We ran r²SCAN on ZrOSe (P213) and found that its vibrational frequency with the highest IR intensity is 452 cm-1, its IR intensity of the most intense mode is 1986 km/mol, its total IR intensity is 3072 km/mol and its highest polar longitudinal optical phonon frequency is 571 cm-1.
When Co4Pd3 (Immm) is calculated with PET-OMat-S (machine-learned potential), the lowest zone-centre optic mode frequency (negative when imaginary) is 77.52 cm-1.
We ran r²SCAN+rVV10 shifted to the HSE06 gap on CuAsSe2 (Pnma) and found that its n∞ is 3.94, its electronic contribution to the dielectric constant is 15.5, its real part of the complex refractive index at 589 nm is 4.31, its long-wavelength birefringence is 0.839, its refractive-index anisotropy at 589 nm is 0.709 and its threshold energy for direct absorption of 1 per micrometer is 0.94 eV.
When potassium sodium arsenide (KNa2As) (Fm-3m) (carriers: holes, per-atom: 0.05) is calculated with r²SCAN, the SC transition temperature (r2SCAN, hole-doped, 0.05 h⁺/atom) is 0.0 K, the superconducting Tc from an anisotropic r2SCAN calculation at a hole concentration of 0.05 per atom is 0.0 K, the EPC constant λ at a p-type doping level of 0.05 holes/atom (r2SCAN) is 0.10 and the r2SCAN ωln for hole doping of 0.05 per atom is 13.6 meV.
We ran r²SCAN on platinum zinc germanide (PtZnGe) (F-43m) and found that its volume-specific absorption cross-section σ_abs/V of a small sphere in H₂O (400–700 nm) is 32 μm²/μm³ and its volume-specific absorption cross-section σ_abs/V of a small sphere in H₂O (700–1350 nm) is 2.0 μm²/μm³.
When Zn2NiMn3O8 (C2/m) is calculated with r²SCAN+U, the electron effective mass along [010] is 0.89 m_0, the electron effective mass in a direction tilted 5 degrees from the c axis is 0.92 m_0 and the electron eff. mass (5° off the (100) normal) is 1.0 m_0.
When the (10-10) facet of gadolinium copper oxide (GdCuO2) (P63/mmc) (CuO2 termination above 2 Gd, from the bulk band edges) is calculated with HSE06, the surface IP is 5.82 eV.
When W2CrSe4Te2 (P3m1) (under biaxial strain of -0.75% in the (0001) plane) is calculated with evGW@r²SCAN, the calculated bandgap is 0.77 eV.
When gadolinium manganese oxide (Gd2Mn2O7) (Fd-3m) is calculated with r²SCAN+U, the minimum Mn–O interatomic distance is 1.93 Å and the minimum Gd–O interatomic distance is 2.17 Å.
We ran r²SCAN+SOC on ZrTi2O6 (P1) and found that its valence-band spin splitting is 0.00 meV and its spin splitting of the conduction band is 3 meV.
We ran HSE06 on a F atom occupying a Se lattice site (F_{Se}) in Sn3GeSe4 (Pm) (Wyckoff position 1a (0.9, 0, 0.76)) and found that its trap level Et − Ev (+/0) is 0.95 eV and its trap depth Ec − Et (+/0) is 0.00 eV.
We ran HSE06 on Ga4NP2As (Cm) (+1.5% axial strain in the [001] direction) and found that its calculated bandgap is 0.35 eV.
We ran r²SCAN+rVV10 with HSE06 band edges on Fm-3m NaI(100) on Pnma BaI2(001) and found that its valence band offset of the film with respect to the substrate is -0.285 eV and its conduction band offset of the film with respect to the substrate is 0.287 eV.
When KRb2TeF (P4/mmm) is calculated with PBEsol, the enthalpy of formation is -1.69 eV/atom.
When BaCo2(P2O7)2 (P-1) is calculated with r²SCAN+U, the stiffness matrix element C44 is 42.1 GPa, the stiffness matrix element C55 is 37.9 GPa, the stiffness matrix element C66 is 47.0 GPa, the stiffness matrix element C14 is -7.7 GPa, the stiffness matrix element C15 is 5.8 GPa and the stiffness matrix element C16 is 4.3 GPa.
When amorphous Ta2O5–TiO2–BaO (60 mol% Ta2O5, 24 mol% TiO2, 16 mol% BaO) is calculated with r²SCAN+rVV10 (remark: a learned potential made the glass), the material density is 6.947 g cm⁻³, the modulus of elasticity is 88.4 GPa, the mean cationic coordination number ⟨CN⟩ is 5.96, the average bond length d_avg is 2.079 Å and the formation energy relative to the pure elements is -3.12 eV/atom.